Simulation summary

formula & symmetry & functional & formation energy [eV atom⁻¹] \\
\hline
CuNbCl6 & P3 & r2SCAN+D4 & -1.32 \\
HfZrC2 & P4/mmm & PBEsol & -0.97 \\